{"formula": "Ba2Zr3WF20", "sg": "P1, No. 1", "xc": "r²SCAN", "unit cell volume [Å³]": 396.0, "number of formula units Z": 1}
{"formula": "Ta2Nb3P5", "sg": "R-3m, No. 166", "xc": "PBEsol", "unit cell volume (hexagonal axes) [Å³]": 474.0, "number of formula units Z": 3, "volume per atom [Å³]": 15.80}
{"formula": "PbVO2Se", "sg": "P4/mmm, No. 123", "xc": "LDA", "unit cell volume (5 atoms) [Å³]": 74.80}
{"formula": "zinc-blende cadmium(II) telluride", "xc": "Stillinger-Weber (force field)", "unit cell volume (8 atoms) [Å³]": 275.4}
{"formula": "ordered Al0.4In0.2Ga0.4As", "sg": "Cm, No. 8", "xc": "r²SCAN", "unit cell volume [Å³]": 477.0, "number of atoms in the cell": 20}
{"formula": "Sc3Sb", "sg": "Pm-3m, No. 221", "xc": "r²SCAN", "unit cell volume (Z = 1) [Å³]": 91.12}
{"formula": "Sn3(PO4)F3", "sg": "R3, No. 146", "xc": "r²SCAN", "unit cell volume (hexagonal axes) [Å³]": 574.2, "number of formula units Z": 3}
{"formula": "Cd3Hg2Zn2Se7", "sg": "R3m", "xc": "PBEsol", "unit cell volume (hexagonal axes, 42 atoms) [Å³]": 1119, "volume per atom [Å³]": 26.64}
{"formula": "Mg2BN2Br", "sg": "C2/c, No. 15", "xc": "PBEsol", "unit cell volume (Z = 4) [Å³]": 367.5}
{"formula": "Al4PAsBiSb", "sg": "Pm, No. 6", "xc": "r²SCAN", "unit cell volume [Å³]": 415.0, "number of atoms in the cell": 16}
{"formula": "ordered GaAs0.8Sb0.2", "sg": "R3m, No. 160", "xc": "PET-OMat-S (machine-learned potential)", "unit cell volume (hexagonal axes) [Å³]": 751.3, "number of atoms in the cell": 30}
{"formula": "Fe3Ge", "sg": "Pm-3m", "xc": "PBEsol", "unit cell volume [Å³]": 46.54, "number of formula units Z": 1}
{"formula": "Sr4Zn3Ga", "sg": "Pmm2", "xc": "HISS", "unit cell volume (8 atoms) [Å³]": 259.7, "volume per atom [Å³]": 32.46}
{"formula": "BaCaTi2O6", "sg": "Fm-3m", "xc": "r²SCAN", "unit cell volume [Å³]": 484.8, "number of formula units Z": 4, "volume per atom [Å³]": 12.12}
{"formula": "Rb3LaNp2O9", "sg": "P-3m1, No. 164", "xc": "r2SCAN+U", "unit cell volume (15 atoms) [Å³]": 251.5, "volume per atom [Å³]": 16.77}
{"formula": "CdBe3SeTe3", "sg": "Pmm2", "xc": "PBEsol", "unit cell volume (Z = 1) [Å³]": 187.3, "volume per atom [Å³]": 23.42}
{"formula": "Mg2CdZnSe4", "sg": "Pmm2, No. 25", "xc": "PBEsol", "unit cell volume [Å³]": 204.8, "number of formula units Z": 1, "volume per atom [Å³]": 25.60}
{"formula": "Cu4In3Sn3Sb2", "sg": "R3m", "xc": "HSE06", "unit cell volume (hexagonal axes) [Å³]": 800.4, "number of atoms in the cell": 36}
{"formula": "Mg7Pt2Au2", "sg": "I4/mmm, No. 139", "xc": "r²SCAN", "unit cell volume (22 atoms) [Å³]": 386.5}
{"formula": "In2PSb", "sg": "P3m1, No. 156", "xc": "PBEsol", "unit cell volume [Å³]": 119.3, "number of formula units Z": 1}
{"formula": "NiRuPt4", "sg": "P3m1, No. 156", "xc": "r²SCAN", "unit cell volume [Å³]": 86.46, "number of atoms in the cell": 6, "volume per atom [Å³]": 14.41}
{"formula": "Te3Se", "sg": "C2/m, No. 12", "xc": "r2SCAN+rVV10", "unit cell volume (Z = 2) [Å³]": 236.6}
{"formula": "Mn3Sb(PO4)6", "sg": "R3, No. 146", "xc": "r2SCAN+U", "unit cell volume (hexagonal axes) [Å³]": 1240, "number of atoms in the cell": 102}
{"formula": "CsLuTe2", "sg": "P63/mmc, No. 194", "xc": "LDA", "unit cell volume (Z = 2) [Å³]": 282.1, "volume per atom [Å³]": 35.26}